DFT results

[r2SCAN with HSE06 band edges] TiP/α-Ga2O3(0001) Schottky junction (remark: this method failed its lab check): n-SBH = 0.31 eV, p-SBH = 4.31 eV
[r2SCAN] C3MoTi2W (Cm): cell volume per atom = 11.3 Å³/atom
[r2SCAN+U] O7Ti2V2 (P1): largest phonon frequency in the Brillouin zone = 819 1/cm, zone-center wavenumber νLO of the highest longitudinal mode = 809 1/cm, centroid of the phonon DOS = 386 1/cm, ΘD from the first moment of the phonon DOS = 740 K, widest gap in the phonon density of states = 0 1/cm, zero-point energy correction = 71.8 meV per atom
[r2SCAN] Ba2Ga4Si3Zn (P-4m2): a = 4.629 angstrom, lattice constant c = 10.07 angstrom